Computed values

r2SCAN+rVV10 run on NiTaTe2 (Pmna) finished: volume of the conventional unit cell = 362.4 Å³, number of formula units Z = 4, volume per atom = 22.65 Å³
DFT (r2SCAN) run on HfSc5N4 (C2/m) finished: unit cell volume = 279.6 Å³, number of formula units Z = 2, volume per atom = 13.98 Å³
rVV10 run on Ge2H6Zn (P2_1/c) finished: unit cell volume (Z = 2) = 246.9 Å³, volume per atom = 13.71 Å³
PET-MAD-S 1.6 (machine-learned potential) run on Ga3AuRh (C2/m) (remark: doubtful) finished: unit-cell volume = 331.5 Å³, number of atoms in the cell = 20
DFT (PBEsol) run on Sn8Co (P-62m) finished: volume of the conventional unit cell = 219.4 Å³, number of formula units Z = 1
DFT (r2SCAN) run on CdBi2PbO6 (R3) finished: cell volume V (hexagonal axes, 30 atoms) = 458.1 Å³
PET-OMAD-S (machine-learned potential) run on TaVSi4 (Amm2) finished: volume of the unit cell = 163.8 Å³, number of formula units Z = 2
DFT (PBEsol) run on CaSbN (P21/m) finished: unit cell volume (6 atoms) = 120.9 Å³